Simulation summary

When Ti3Pt (A15, Pm-3n) is measured, the band gap is 0 eV (a metal, no gap).
Task: estimate the PBEsol+DMFT at 600 K with a fixed double counting, paramagnetic result for Ti3Pt [Pm-3n] (double counting: fixed, kelvin: 600).
Answer: band gap of the paramagnetic state from DMFT 0.0 eV, effective mass enhancement from dynamical mean-field theory 1.2, Sommerfeld parameter γ per f.u. in dynamical mean-field theory (DMFT) 15.8 mJ/(mol K²), largest PM-state long-lived site magnetic moment along one axis calculated with DMFT 0.2 Bohr magnetons and largest equal-time local moment ⟨m_z²⟩^(1/2) from dynamical mean-field theory (DMFT) 1.64 Bohr magnetons

Task: estimate the r2SCAN, static, by perturbation theory result for hemimorphite (Zn4Si2O7(OH)2·H2O).
Answer: powder-averaged static SHG coefficient 0.33 pm/V and maximum co-polarised NLO coefficient d in the static limit 0.78 pm/V

Q: What does hybrid DFT (HSE06) give for KHgF3 [Pm-3m]?
A: The computed E_gap is 2.27 eV.

Task: estimate the r2SCAN+rVV10 result for Mg2BC2N2(CN) [P3m1].
Answer: D_calc 1.80 g/cm³, energy relative to competing phases 734 meV atom⁻¹ and cohesion energy 5.29 eV atom⁻¹

Task: estimate the PBEsol+DMFT at 600 K with a fixed double counting result for Y3Fe4Ni2Ge3Si3 [Imm2] (double counting: fixed, kelvin: 600).
Answer: magnetic-ion PDOS normalized to the total DOS at the poorer DMFT gap edge (0 when the gap is absent or determined by a wide band) 0.0 %

Task: estimate the a learned potential, quasi-harmonic to first order, on a structure that the potential relaxed and DFT didn't result for Rh5Zn2SiB2 [P4/mbm].
Answer: α_L (directional avg., 300 K, ML potential) 9.3 ppm/°C, mean α_L (ML potential, 300–1000 K) 10.2 ppm/°C, mean Grüneisen constant at 300 K using a machine-learned force field 2.16, thermal pressure coefficient αK_T at 300 K (MLIP) 6.53 MPa/K, a-axis CTE at 300 K (MLIP) 9.6 ppm/°C and coefficient of thermal expansion in the b direction at 300 K calculated with a machine learning interatomic potential 9.6 ppm/°C

Task: estimate the DFT (PBEsol) result for cubic NaO4Cl [F-43m].
Answer: computed E_gap 4.61 eV

Task: estimate the r2SCAN+rVV10 result for Ca4BiBr5 [P2/m].
Answer: E_f -1.96 eV atom⁻¹

Q: What does DFT (PBEsol) give for a (11-20) slab of Ga2AlAs3 (film thickness ~8 Å, {110}-oriented with respect to the parent cubic axes, Sb in place of the outermost As)?
A: The CBM depth below vacuum is 4.10 eV.

Task: estimate the DFT (PBE) result for the point defect Ta(Nb) (site 2 of 3) in HfNb3Al2C2 [P3m1] (1 out of 12).
Answer: DOS near E_F (about ±0.4 eV) 0.351 states/eV per atom

Task: estimate the DFT (PBE) result for Mo3Ni [Pm-3m].
Answer: computed E_gap 0.00 eV

Task: estimate the DFT (PBEsol) result for a (100) slab of PdSi (slab thickness of about 11 Å).
Answer: electron work function 4.91 eV

Task: estimate the G0W0@r2SCAN result for LiCa2IO6 [R-3].
Answer: computed E_g,dir − E_g (G0W0, no excitonic effects) 0.16 eV

Task: estimate the DFT (r2SCAN) result for CsV2O5 [Pmmn].
Answer: largest atom-resolved magnetic moment 0.40 Bohr magnetons, saturation magnetization 0.09 T and FM stabilisation energy against the most favourable competing order 0.0 meV per magnetic atom

Task: estimate the DFT (PBEsol) result for RhTe2 [Pa-3].
Answer: isotropic Poisson ratio (VRH) 0.284, aggregate compressional wave velocity V_P 4.610 km/s, v_t (polycrystal) 2.533 km/s and Debye temperature from elastic constants 299.4 K

Task: estimate the HSE06@PBE result for α-Mg3Sb2 (at 4 GPa).
Answer: computed minimum direct band gap 1.800 eV